DFT results

Compound; Space group; System; Theory; Result
Eu2PtSi3; P6/mmm; -; r2SCAN; DOS at EF with SOC 1.10 per eV per atom
Rb2LiLa(BO3)2; P2_1/c; (10-2) surface, top layer Li, then O, from the bulk band edges; r2SCAN; E_vac − E_VBM 4.81 eV
LaY3Al4; P4/mmm; -; r2SCAN; "number of electrons in occupied 5d states per La atom 2.5; occupied La 5d band center relative to the Fermi level -2.13 eV; number of electrons in occupied 4f states per La atom 0.2; occupied La 4f band center relative to the Fermi level -1.21 eV; number of electrons in occupied 4d states per Y atom 2.1; occupied Y 4d band center relative to the Fermi level -2.10 eV"
Cs2CO3; P21/c; -; r2SCAN; hole eff. mass (7° from [10−1]) 14 m₀